DFT results

According to r2SCAN+rVV10, chalcopyrite MgGeSb₂ has a modulus of rigidity of 20.4 GPa, an E-modulus of 53.5 GPa, a Poisson's ratio σ of 0.31, a density of 4.55 g cm⁻³, a bulk modulus −V(∂P/∂V) of 46.2 GPa and a Ranganathan–Ostoja-Starzewski anisotropy index of 0.72.
According to r2SCAN with spin–orbit coupling, BaCd2Ge2 (I4/mmm) (remark: The undoped crystal's own electrons and holes change the coefficient by 10 μV/K or more up to 10²¹ per cm³ at 300 K, up to 10²¹ at 600 K and up to 10²¹ at 900 K, and the second set's often at heavier doping and lower temperature too. Those values, of which some even have their sign reversed, hang on the overlap, and on giving electrons and holes the same relaxation time. r2SCAN can close a real gap) has a Seebeck coefficient α at 300 K without doping of 2 μV/K, a Seebeck coefficient α at 600 K without doping of -2 μV/K and a Seebeck coefficient α at 900 K without doping of -7 μV/K.
At the r2SCAN level, a (001) slab of Sr₄IrZn₃ (Pm) shows a specific surface energy of 0.6 J/m2.
At the r2SCAN level, CaMg4Ga2 (Cmmm) shows an interband imaginary permittivity ε″ at 0.5 eV of 36, an interband imaginary permittivity ε″ at 0.75 eV of 43, an interband imaginary permittivity ε″ at 1 eV of 34, an interband imaginary permittivity ε″ at 1.25 eV of 22, an interband imaginary permittivity ε″ at 1.5 eV of 25 and an interband imaginary permittivity ε″ at 2 eV of 20.
According to G0W0 from r2SCAN (with r2SCAN's spin-orbit coupling added), BaSnS₃ (Pnma) has a smallest direct bandgap in single-shot GW (G₀W₀) with spin–orbit effects of 2.15 eV and a calculated G₀W₀+SOC gap difference Eg(direct) − Eg(fundamental) of 0.21 eV.
At the PBEsol level, RhSn2 (I4/mcm) shows an electronic density of states near the Fermi level (within about 0.2 eV) of 0.384 states/eV per atom, a direction-averaged Drude plasma frequency of 4.952 eV, a free-carrier plasma energy in the ab plane of 5.319 eV, a ħω_p,c of 4.120 eV, an orientation-averaged ρλ product of 15.10 10⁻¹⁶ Ω m² and a basal-plane resistivity scaling figure of merit (ρ0λ) of 13.45 10⁻¹⁶ Ω m².
At the r2SCAN+rVV10 shifted to the HSE06 gap level, silver indium telluride (AgInTe₂) (I-42d) shows a calculated absorption onset relative to the band gap of 0.10 eV, a photon energy hν at the 10 per micron onset of direct absorption of 2.07 eV, an α at 589 nm (direct transitions only) of 11 per μm and a η_max of an ideal 0.5 μm thick solar cell (direct transitions only) of 28.6 %.
According to HISS, the (11-20) surface of MgRh3In2 (P-3m1) (8.9 Å film) has an electronic density of states near the Fermi level (within about 0.2 eV) of 0.291 states/eV per atom.